crystal & space group & theory & result \\
\hline
Ga₃CuBa₃ & C2/m & r2SCAN & unit cell volume (Z = 4) 869.1 Å³ \\
Li₇P₃S₁₁ & P-1 & r2SCAN & cell volume V (Z = 2) 852.2 Å³ \\
PtCoGeSi & P4mm & PBEsol & volume of the unit cell 53.69 Å³; number of atoms in the cell 4 \\
Ti3Ir & Fm-3m & r2SCAN & cell volume V 245.7 Å³; number of formula units Z 4; volume per atom 15.36 Å³ \\
Cs2InSe2I & I-4m2 & r2SCAN+rVV10 & volume of the conventional unit cell 439.6 Å³; number of atoms in the cell 12; volume per atom 36.63 Å³ \\
TiLiNO & Pmmn & PBEsol & unit-cell volume 71.68 Å³; number of atoms in the cell 8; volume per atom 8.959 Å³ \\
YGa2AlAs4 & I-42m & HSE06 & unit cell volume (16 atoms) 409.9 Å³; volume per atom 25.62 Å³ \\
Ni₅Pt₃Ge₂Si₂ & P3m1 & PBEsol & cell volume V 154.5 Å³; number of formula units Z 1 \\
yttrium fluoride & P-3m1 & r2SCAN & unit cell volume 58.21 Å³; number of formula units Z 1 \\
Zn₃Mg₃As₄ & P-42m & PET-OMat-S (machine-learned potential) & volume of the conventional unit cell 225.6 Å³; number of formula units Z 1; volume per atom 22.56 Å³ \\
kyanite (Al₂SiO₅) & - & r2SCAN & unit cell volume 293.2 Å³; number of atoms in the cell 32 \\
TaNbCr4 & F-43m & r2SCAN & conventional cell volume 329.0 Å³; number of formula units Z 4; volume per atom 13.71 Å³ \\
Ta₄GeSi₇ & Imm2 & SevenNet-l3i5 (machine-learned potential) & volume of the conventional unit cell 352.8 Å³; number of formula units Z 2 \\
ZnLi & Pmma & PBEsol & volume of the unit cell 56.80 Å³; number of formula units Z 2 \\
LaAsTe & P4/nmm & MACE-MPA-0 (machine-learned potential) & unit cell volume (6 atoms) 172.8 Å³ \\
BiGeNbO₆ & P312 & r2SCAN+rVV10 & volume of the conventional unit cell 113.3 Å³; number of formula units Z 1 \\
Zr3Al & Pm-3m & BLYP & cell volume 87.08 Å³; number of formula units Z 1; volume per atom 21.77 Å³ \\
PrLuSe3 & Cmcm & MS2 & conventional cell volume 517.8 Å³; number of formula units Z 4 \\
Ba4Zn6TlCdSn8 & I-42m & PBEsol & unit cell volume 1038 Å³; number of formula units Z 2 \\
Ni2AlTaO6 & R3 & r2SCAN+U & unit cell volume (hexagonal axes) 303.0 Å³; number of atoms in the cell 30; volume per atom 10.10 Å³ \\
Cd5Hg2S6Se & Imm2 & PBEsol & cell volume V (Z = 2) 709.9 Å³; volume per atom 25.35 Å³ \\
MnNiLi₂O₄ & P2/m & r2SCAN+U & unit cell volume (Z = 1) 68.80 Å³ \\
GeWO₅ & I4mm & r2SCAN & unit cell volume 225.6 Å³; number of formula units Z 2; volume per atom 16.12 Å³ \\
beta-lithium gallate & - & PBE & unit cell volume 178.8 Å³; number of atoms in the cell 16 \\